Simulation summary

Within r²SCAN, SrZrN2 (R-3m) is found to have a unit cell volume (hexagonal axes, Z = 3) of 175.4 Å³ and a volume per atom of 14.62 Å³. Within SevenNet-l3i5 (machine-learned potential), Fe2CoGa (Fm-3m) is found to have a unit cell volume (Z = 4) of 191.7 Å³ and a volume per atom of 11.98 Å³. Within LDA, fcc Fe (remark: not the ground state; doubtful) is found to have a unit cell volume (4 atoms) of 38.49 Å³. Within r2SCAN+rVV10, Ba3P (P63/mcm) is found to have a unit cell volume of 443.4 Å³ and a number of formula units Z of 2.